DFT results

crystal; symmetry; case; functional; result
ZrGeO4(001) slab; I4_1/a; top layer 2 O, then ZrGe; DFT (r2SCAN); outer atoms move out from slab middle (O) 0.01 Å
Ag3AsS4; I-42m; (001) surface, ending in half a plane of Ag over 2 S; DFT (r2SCAN); outer atoms move out from slab middle (Ag) -1.15 Å
monoclinic NiCo2Se4(20-1) slab; C2/m; top layer Se, then Co; DFT (r2SCAN); outer atoms move out from slab middle (Se) -0.01 Å
V2Se9(010) slab; C2/c; top layer 3 Se, then 2 Se; r2SCAN+rVV10; outer atoms move out from slab middle (Se) 0.02 Å
alpha′-Ag3In(100) slab; Pm-3m; top layer half a plane of AgIn, then 2 Ag; DFT (r2SCAN); "outer atoms move out from slab middle (Ag) -0.29 Å; outer atoms move out from slab middle (In) -0.20 Å"
As2SeS2(101) slab; P2_1/c; top layer AsSeS, then As2S2; r2SCAN+rVV10; "outer atoms move out from slab middle (Se) -0.25 Å; outer atoms move out from slab middle (As) 0.31 Å; outer atoms move out from slab middle (S) 1.12 Å"
Cd4Te3S(010) slab; Pmn2_1; top layer Cd, then Te; r2SCAN+rVV10; outer atoms move out from slab middle (Cd) -0.76 Å
CoB4O7; Cmcm; (100) surface, ending in O over B; r2SCAN+U; outer atoms move out from slab middle (O) 0.06 Å
K2PdSe2(001) slab; Immm; top layer K, then PdSe2; r2SCAN+rVV10; outer atoms move out from slab middle (K) -0.27 Å
EuPdGa3(001) slab; Cmcm; top layer half a plane of Ga, then EuPdGa; DFT (r2SCAN); outer atoms move out from slab middle (Ga) -0.14 Å
CoNi7Si8(001) slab; P-1; top layer Ni4Si4, then CoNi3Si4; DFT (r2SCAN); "outer atoms move out from slab middle (Si) -0.10 Å; outer atoms move out from slab middle (Ni) -0.16 Å"
Tb3InS6; Pnnm; (010) surface, ending in Tb over S and S; DFT (r2SCAN); outer atoms move out from slab middle (Tb) -0.55 Å
orthorhombic HoFeO3(001) slab; -; top layer O, then 2 O and Ho; r2SCAN+U; outer atoms move out from slab middle (O) -1.31 Å
D022 HfGa3(101) slab; I4/mmm; top layer half a plane of Ga, then Ga and Hf; DFT (r2SCAN); outer atoms move out from slab middle (Ga) -0.25 Å
Ca3Ga2N4; C2/c; (101) surface, ending in Ga over N; DFT (r2SCAN); outer atoms move out from slab middle (Ga) -0.41 Å
orthorhombic CaHfO3(001) slab; Pnma; top layer 2 O, then O; DFT (r2SCAN); outer atoms move out from slab middle (O) -0.28 Å
SrRuO3(10-11) slab; R-3c; top layer half a plane of SrO, then O; DFT (r2SCAN); "outer atoms move out from slab middle (Sr) -0.02 Å; outer atoms move out from slab middle (O) -0.17 Å"
ZnIn4P4S(11-20) slab; R3m; top layer ZnIn4P4S, then ZnIn4P4S; r2SCAN+rVV10; "outer atoms move out from slab middle (Zn) -0.69 Å; outer atoms move out from slab middle (P) 0.28 Å; outer atoms move out from slab middle (S) -0.29 Å"
SrCo(AsO4)(OH); P2_12_12_1; (010) face, top layer O, then H and 2 O; r2SCAN+U; outer atoms move out from slab middle (O) -0.16 Å
HfZr3N4(10-11) slab; R-3m; top layer half a plane of Zr, then N, Zr, N and Hf; DFT (r2SCAN); outer atoms move out from slab middle (Zr) -0.22 Å
PuMoB4; Pbam; (010) surface, ending in 2 B over Pu; DFT (r2SCAN); outer atoms move out from slab middle (B) -0.17 Å